We ran r²SCAN+rVV10 on CaHg4S3Te2 (R3m, rhombohedral) and found that its unit-cell volume (hexagonal axes) is 907.1 Å³ and its number of formula units Z is 3. We ran r2SCAN meta-GGA on intermetallic ZrBi (Cmcm, orthorhombic) and found that its volume of the conventional unit cell (Z = 12) is 608.9 Å³ and its volume per atom is 25.37 Å³. We ran DFT (PBEsol) on KNaGa2Te4 (I422) and found that its unit-cell volume is 469.3 Å³, its number of atoms in the cell is 16 and its volume per atom is 29.33 Å³. We ran r2SCAN meta-GGA on Tm2PtGe6 (thulium platinum germanide) (Amm2, orthorhombic) and found that its unit cell volume is 352.3 Å³ and its number of formula units Z is 2.